Calculated properties

With r2SCAN, we obtain for Ti₂FeB₂ (P4/mbm, no. 127) a computed bandgap energy of 0.00 eV. Calculations on glassy Se-As-Te (30 at.% As and 25 at.% Te, balance Se) with r²SCAN+rVV10 (remark: a learned potential made the glass; this method failed its lab check; its conductivities tend to be low) yield an Allen–Feldman κ at 600 K of 0.137 W/(m K). Calculations on spinel Mg₂SiO₄ with r2SCAN yield a bulk modulus B0 of 191 GPa. In the lab, it shows a bulk modulus of 183 GPa (spinel). With HSE06, we obtain for ThSn₂O₆ (C2/m, no. 12) a computed minimum vertical gap between the valence and conduction bands of 4.60 eV, a computed E_gap with SO coupling of 4.39 eV and a computed SOC-corrected minimum direct gap of 4.39 eV. Calculations on the BaₓSr₁₋ₓTiO₃ (x = 0.5)/PbZrₓHf₁₋ₓO₃ (x = 0.25) heterojunction, (001) orientation, at the in-plane lattice constant of PrScO₃ with a dielectric-dependent hybrid + spin-orbit coupling (remark: this method failed a lab check: barrier for electrons) yield a CBO (PbZr₀.₂₅Hf₀.₇₅O₃ relative to Ba₀.₅Sr₀.₅TiO₃) of 0.178 eV. With PBEsol+D3(BJ), we obtain for NaScOsH₆ (F-43m, no. 216) a softest optical mode frequency at q = 0 (negative if unstable) of 191.3 1/cm, an average ε∞ of 6.516, a static refractive index n(0) averaged over directions of 2.553 and a birefringence Δn (ne − no) of 0.000. Calculations on CsAuTe (Pmma, no. 51) (300 K) with r²SCAN+rVV10 yield a cubic anharmonicity of the forces at classical thermal amplitudes as a percentage of the harmonic term of 26, a percent of heat-carrying phonon scattering due to four-phonon processes of 20 and an off-diagonal contribution to lattice thermal conductivity in percent of 13. With r²SCAN+rVV10, we obtain for BaGaSb₃ (Cc, no. 9) a linear pressure coefficient of Eg of -49.3 meV/GPa, a computed V(dE_g/dV) of 1.56 eV, a computed volume deformation potential of the minimum direct band gap of 0.43 eV and a bulk modulus of elasticity of 31.6 GPa. Calculations on a LaMg₂ (100) [Fd-3m]/SrCuAs (10-10) [P6₃/mmc] junction with r²SCAN+rVV10 yield a closest atomic contact across the interface of 2.58 Å and an interface dipole Δ of 0.12 eV. With HSE06, we obtain for the (132) surface of Cd4BeSe5 (I-4) (ending in Se over Cd4BeSe3, from the bulk band edges) an E_vac − E_VBM of 6.31 eV. With HSE06, we obtain for a Pt-site vacancy (V_Pt) in PtS (P4₂/mmc, no. 131) an ε(0/−1) − Ev of 0.34 eV, an Ec − ε(0/−1) of 1.32 eV, an ε(−1/−2) − Ev of 0.73 eV and an Ec − ε(−1/−2) of 0.93 eV. Calculations on Ca4Mg2Sb3As (Cm) with PBEsol yield a softest optical mode frequency at q = 0 (negative if unstable) of 62.83 1/cm. Calculations on Mg at an interstitial site (Mgᵢ) in Ag₃Cu₃P₂S₈ (P1, no. 1) with the study of a defect (r²SCAN, against HSE06's band edges) yield an E_f(defect) at EF = (EV + EC)/2 for the most favorable chemical potentials of 3.21 eV and an interstitial E_f at EF = Eg/2 (elemental chemical potential) of 0.28 eV. With r²SCAN+rVV10, we obtain for indium (101) in contact with barium tungstate (001) (remark: this method failed a lab check: a work of adhesion's change between two substrates) a work of interfacial separation per unit area of 0.37 J/m², a work of adhesion Wad (at most 2γ_metal) of 0.37 J/m² and a wetting angle of 107 deg. Calculations on Ca₂Cu₃O₅(0 0 1) surface (Cmmm, no. 65) with r²SCAN+rVV10 yield an E_vac − E_VBM of 2.17 eV. With r2SCAN, we obtain for RaCuScS₃ (Cmcm, no. 63) an effective electron mass in the a direction of 0.40 m_e, an electron effective mass along [010] of 1.1 m_e and an effective electron mass in the c direction of 1.2 m_e. With r2SCAN, we obtain for Ti₂PtBe (Pmmn, no. 59) (remark: the magnetic order is undecided) a magnetic moment of 0.00 Bohr magnetons per atom. Calculations on interstitial H in Ag2In2Te3S (C2) (in the growth that favours it most) with r²SCAN+rVV10 with HSE06 band edges (remark: further charges may be stable) yield a defect formation energy at the valence band maximum (q = +1) of 0.80 eV and a defect formation energy at the valence band maximum (q = -1) of 2.73 eV. Calculations on BaRhSi3 (I4mm) with r2SCAN yield an unscreened free-electron (Drude) plasma energy of 4.08 eV, a position of the lowest plasmon resonance of 14.63 eV, a localised surface plasmon Q factor (−ε1/ε2) for 633 nm light of 0.59, a solar-weighted absorptance of an optically thick sample of 40 %, a luminous transmittance T_lum for a 10 nm thin film of 38 % and a bandwidth of hyperbolic dispersion of 0.00 eV. With MACE-MPA-0 (machine-learned potential), we obtain for TaVRu₂ (P4/mmm, no. 123) (at the lattice parameters of ZrVRu₂) a softest optical mode frequency at q = 0 (negative if unstable) of -65.11 1/cm. With r²SCAN+U, we obtain for LaVF₆ (Fm-3m, no. 225) a n(La 5d) per atom summed over filled states of 0.8, a barycentre of the filled part of the La 5d band referenced to the valence band edge Ev of -5.17 eV, a n(La 4f) per atom summed over filled states of 0.2, a barycentre of the filled part of the La 4f band referenced to the valence band edge Ev of -4.58 eV, a n(V 3d) per atom summed over filled states of 2.9 and a barycentre of the filled part of the V 3d band referenced to the valence band edge Ev of -2.31 eV. Calculations on GdMgAg₂ (Fm-3m, no. 225) with r2SCAN yield a bare plasma frequency ωpl of 4.81 eV, a root-mean-square Fermi velocity of 5.24 ×10⁵ m/s and a resistivity–mean free path product (ρλ) of 12.2 ×10⁻¹⁶ Ω m². Calculations on BaAu₂SiSe₃S (P1, no. 1) (600 K) with r²SCAN+rVV10 yield an a-axis phonon thermal conductivity κph of 0.82 W/(m K), a b-axis lattice thermal conductivity of 0.48 W/(m K) and a κL along c of 0.51 W/(m K). Calculations on Eu₂H₂IBr (P4mm, no. 99) with r²SCAN+rVV10 yield an absolute value of the spin moment μS at the Eu site (SOC included) of 6.68 μB and a total spin moment M_spin with spin–orbit coupling (SOC) of 13.96 μB per formula unit. With r2SCAN, we obtain for ScZrGe (P4/nmm, no. 129) an electronic density of states at the Fermi level N(EF) of 0.58 per eV per atom. Calculations on LiMnCrF₆ (P-31c, no. 163) with r²SCAN+U yield an absolute value of the nuclear quadrupole coupling constant of manganese of 24.6 MHz, a max. NQR freq. (Mn) of 7.37 MHz, a principal component of the electric field gradient at the chromium site of 0.73 ×10²¹ V/m², an EFG asymmetry parameter η at the Cr site of 0.00, an absolute value of the nuclear quadrupole coupling constant of chromium of 2.65 MHz and a max. NQR freq. (Cr) of 1.32 MHz. Calculations on Rb₃CuSi₄ (Pmmn, no. 59) with r²SCAN shifted to the HSE06 gap yield a long-wavelength index of refraction of 2.78, a high-frequency dielectric constant of 7.71, an index of refraction at 589 nm of 3.36, a birefringence Δn at long wavelengths of 0.652, a birefringence (λ = 589 nm) of 1.351 and a direct absorption onset at α = 1 μm⁻¹ of 1.76 eV. With r2SCAN, we obtain for Li₆VO₅Cl (F-43m, no. 216) an E_hull of 26 meV per atom, a cohesive energy per atom of 4.60 eV/atom and a crystallographic density Dx of 2.34 g/cm³. Calculations on Ta₁₄NbSn (Cmmm, no. 65) with r2SCAN yield a PDOS(EF) of tantalum 5d orbitals per eV per atom of Ta of 1.00, a PDOS(EF) of niobium 4d orbitals per eV per atom of Nb of 0.85, a PDOS(EF) of tin 5s orbitals per eV per atom of Sn of 0.046 and a PDOS(EF) of tin 5p orbitals per eV per atom of Sn of 0.24. With dielectric-dependent hybrid r²SCAN, we obtain for ZnSnSb₂ (I-42d, no. 122) a computed E_CBM − E_VBM with spin-orbit coupling of 0.35 eV. In the lab, it shows a band gap of 0.4 eV (chalcopyrite, 298 K). With r²SCAN+rVV10, we obtain for Tl2TiSb2Se6 (C2/m) an average Tl Bader charge of 0.58 e, an average Ti Bader charge of 1.72 e, an average Sb Bader charge of 1.07 e and an average Se Bader charge of -0.83 e. Calculations on Sr₂YAu₂ (P4/mbm, no. 127) with r2SCAN yield a PDOS(EF) of strontium 4d orbitals per eV per atom of Sr of 0.50, a PDOS(EF) of yttrium 4d orbitals per eV per atom of Y of 1.27 and a PDOS(EF) of gold 5d orbitals per eV per atom of Au of 0.041.